{"formula": "SrCa2N2", "sg": "P-3m1", "xc": "r²SCAN", "net magnetic moment [μB/atom]": 0.00}
{"formula": "AcAgO2", "sg": "P63/mmc", "xc": "r²SCAN", "net magnetic moment [μB/atom]": 0.00}
{"formula": "BaSrI3", "sg": "Cc", "xc": "r2SCAN+rVV10", "net magnetic moment [μB/atom]": 0.00}
{"formula": "BaCo2(PO4)2·H2O", "sg": "C2", "xc": "r²SCAN", "net magnetic moment [μB/atom]": 0.00}
{"formula": "OsC2O2I3", "sg": "P1", "xc": "r2SCAN+D3", "net magnetic moment [μB/atom]": 0.00}
{"formula": "K3Pb2Sn4H3", "sg": "P31m", "xc": "r2SCAN+rVV10", "net magnetic moment [μB/atom]": 0.00}
{"formula": "LiSbF6", "sg": "R-3", "xc": "PBE", "net magnetic moment [μB/atom]": 0.00}
{"formula": "LaGaGeI", "sg": "P-3m1", "xc": "r2SCAN+D4", "net magnetic moment [μB/atom]": 0.00}
{"formula": "LiTl2WCl6", "sg": "Fm-3m", "xc": "r2SCAN+rVV10", "net magnetic moment [μB/atom]": 0.00}
{"formula": "LiMg2Ag", "sg": "Fm-3m", "xc": "r²SCAN", "net magnetic moment [μB/atom]": 0.00}
{"formula": "cubic rubidium cadmium trifluoride", "xc": "r²SCAN", "net magnetic moment [μB/atom]": 0.00}
{"formula": "β-ferrous selenide", "sg": "P4/nmm", "xc": "r2SCAN+rVV10", "net magnetic moment [μB/atom]": 0.00}